Computed values

- trigonal CaGa2Al2Ti5N10 (space group P3m1), spin-orbit: if heavy: isotropic Eliashberg theory in r2SCAN isotropic Eliashberg Tc 18.2 K
- Li2Cu7Ga3 (space group I4/mmm): isotropic Eliashberg theory in r2SCAN isotropic Eliashberg Tc 0.1 K
- monoclinic Rb3Ag (space group P2_1/m): isotropic Eliashberg theory in PBEsol isotropic Eliashberg Tc 0.0 K